tetragonal AlMg2AgTe4 [I-42m, No. 121], neutral V_Mg defect, magnesium chemical potential at its upper limit by r2SCAN+rVV10 → defect formation energy 3.90 eV
monoclinic ZnCu2SiTe2Se2 [C2, No. 5], neutral V_Zn defect, zinc chemical potential at its upper limit by r2SCAN+rVV10 → defect formation energy 1.17 eV
monoclinic ordered Ba0.75Ca0.25Te [P2/c, No. 13], neutral Ba_i defect, 32-atom supercell, referenced to the pure elements by DFT-r2SCAN → defect formation energy 1.70 eV
orthorhombic ordered In0.375Ga0.625As [Fmm2, No. 42], neutral V_As defect (next to 4 Ga), 32-atom supercell, referenced to the pure elements by DFT-r2SCAN → defect formation energy 3.54 eV
tetragonal Pd6PtSc [P4/mmm, No. 123], neutral Pd_Pt defect, 32-atom supercell, referenced to the pure elements by DFT-PBEsol → defect formation energy 0.00 eV
triclinic ordered Si0.5Ge0.5 [P1, No. 1], neutral V_Ge defect (site 3 of 7), Si-rich case, periodic cell with 28 atoms by DFT-PBEsol → defect formation energy 3.19 eV
tetragonal CoCs3Br5 [I4/mcm, No. 140], neutral V_Cs defect, 8h position, fractional coordinates 0.16, 0.66, 0, under cesium-rich conditions by r2SCAN+U+rVV10 → defect formation energy 5.21 eV
tetragonal AlMnAg2S4 [I-4, No. 82], neutral V_Ag defect (site 1 of 2), 32-atom supercell, referenced to the pure elements by MS-PBEl (remark: doubtful: it includes the strain energy of another functional's geometry) → defect formation energy 0.88 eV
tetragonal TaGdNaKO5 [P4/nmm, No. 129], neutral V_O defect, 8j site at (0.02, 0.02, 0.67), O-rich conditions by DFT-r2SCAN → defect formation energy 6.27 eV
tetragonal BeZnSe2 [I-42d, No. 122], neutral V_Se defect, selenium chemical potential at its upper limit by DFT-HSE06 → defect formation energy 3.96 eV
Sc2MnPd9 [P4/mmm], neutral O interstitial, 24-atom cell, from the pure elements by DFT-r2SCAN → defect formation energy -0.96 eV
trigonal Ir3Sc3Ge2Si [P31m, No. 157], neutral V_Ir defect, 27-atom supercell, referenced to the pure elements by DFT-HSE06 (remark: doubtful: it includes the strain energy of another functional's geometry) → defect formation energy 3.19 eV
rhombohedral Sc8As3Te4S [R-3m, No. 166], neutral As_Sc defect (next to 2 As, 1 S and 3 Te), 32-atom supercell, referenced to the pure elements by optB88-vdW (remark: doubtful: it includes the strain energy of another functional's geometry) → defect formation energy 3.28 eV
triclinic Sc2Te3 [P-1, No. 2], neutral V_Sc defect (site 1 of 2), Te-rich case, periodic cell with 30 atoms by DFT-HSE06 (remark: doubtful: it includes the strain energy of another functional's geometry) → defect formation energy 1.23 eV
GaAlB2P4 [Cm], neutral P-on-Ga antisite, 32-atom cell, from the pure elements by BLYP (remark: doubtful: it includes the strain energy of another functional's geometry) → defect formation energy 2.04 eV
CsCl-type AlCo, neutral V_Co defect, cobalt chemical potential at its upper limit by DFT-r2SCAN → defect formation energy 1.37 eV